Calculated properties

MgCuZn3 in #8; r2SCAN meta-GGA; unit cell volume (60 atoms) 876.6 Å³; volume per atom 14.61 Å³
Mn3CuO4 in #69; r2SCAN meta-GGA; volume of the unit cell 361.3 Å³; number of formula units Z 4; volume per atom 11.29 Å³
TiAlSi in #63; r2SCAN meta-GGA; cell volume V 178.4 Å³; number of formula units Z 4
HfZr2Ni4Ge4 in #71; HSE06 hybrid DFT; cell volume V 326.4 Å³; number of formula units Z 2
cubic NiP2; HSE06 hybrid DFT; volume of the conventional unit cell 158.2 Å³; number of atoms in the cell 12
Li3Fe3PdO8 in #166; r2SCAN meta-GGA; cell volume V (hexagonal axes, Z = 3) 440.9 Å³; volume per atom 9.797 Å³
BaSb2O6 in #55; PET-OMat-S+D3(BJ) (machine-learned potential); cell volume V 250.6 Å³; number of atoms in the cell 18; volume per atom 13.92 Å³
Hf2MnCo3 in #166; r2SCAN meta-GGA (remark: doubtful); cell volume (hexagonal axes) 252.9 Å³; number of atoms in the cell 18